DFT results

r2SCAN gives the (31$\bar{2}$) facet of Fe$_{5}$Ni$_{7}$ (#12) (outermost layer Fe$_{5}$Ni$_{7}$, subsurface Fe$_{5}$Ni$_{7}$) a work function of 4.9 eV. PET-MAD-S 1.6 (machine-learned potential) predicts that InAlS3 (P63/mmc) (-1% biaxial strain in the (10-10) plane) has a volume of 20 Å³/atom. r2SCAN+rVV10 gives Ba$_{4}$RhP (#12) an exfoliation energy of 30.3 meV/Å², an exfoliation energy of 183 meV/atom and an exfoliation energy from a better stacking of 30.7 meV/Å². r2SCAN+rVV10 gives C$_{6}$H$_{8}$ClNO (#14) a field gradient Vzz (O) of 14.9 ×10²¹ V/m², a field gradient's asymmetry (O) of 0.73, a quadrupole coupling size (O) of 9.21 MHz, a highest NQR line (O) of 2.55 MHz, a field gradient Vzz (N) of 2.03 ×10²¹ V/m² and a field gradient's asymmetry (N) of 0.50.